Simulation summary

FeMoV2 in F-43m | MS2 | calculated band gap 0.0 eV
SnInCuS4 in Imma | r2SCAN | electron mass (along b) 0.34 m_e | electron mass (along c) 0.42 m_e | electron mass (along a) 0.60 m_e
AgErTe2 in P-421m, 1 GPa | HSE06 (remark: doubtful) | calculated band gap 1.5 eV
P6422 TaSi2(0001) on P-3m1 Ge2As2Te5(0001) | r2SCAN+rVV10 (remark: this method failed a lab check: work of separation) | work of separation 1.13 J/m²
VBa2Se4 in P21/m | r2SCAN+rVV10 | gap slope with pressure -20.6 meV/GPa | calculated gap slope with log volume 0.58 eV | calculated least direct gap slope with log volume 0.82 eV | log moment slope with log volume 0.06 | hydrostatic bulk modulus 28.2 GPa
HfK2SeS2 in Cmcm | r2SCAN+rVV10 | quadrupole coupling size (S) 0.356 MHz | highest NQR line (S) 0.195 MHz
PbCoMgLi in F-43m, constrained to the LiMgPtPb lattice | PBEsol+DMFT | largest lasting moment of a d shell in the paramagnet 0.633 μB | largest instantaneous moment of a d shell 1.453 μB | mass enhancement of the quasiparticles 1.908
Ir5Mg3Si2 in P4/mbm | r2SCAN | electrons per atom (filled shells, Ir 5d) 8.4 | band centre from the Fermi level (filled shells, Ir 5d) -2.93 eV | electrons per atom (filled shells, Si 3p) 2.9 | band centre from the Fermi level (filled shells, Si 3p) -5.30 eV
ZnGeO3(0001) deposited on t-ZrO2(001) | r2SCAN+rVV10 | work of separation 0.72 J/m² | shortest distance across 1.98 Å | interface dipole -0.02 eV
AlGaCoO4 in P41, at a temperature of 300 K | r2SCAN+U | frequency below which heat is carried in 100 nm grains (50%) 107 cm-1 | frequency below which heat is carried in 100 nm grains (90%) 209 cm-1
Hf2SiAsTe2 in P-4m2, 2D sheet, 1-layer slab | LDA | cleavage energy 0.3 J/m²
Al2Cu7Ca3 in R-3m | r2SCAN | mean Bader basin volume (Ca) 13.6 Å³ | mean Bader basin volume (Cu) 19.2 Å³ | mean Bader basin volume (Al) 11.3 Å³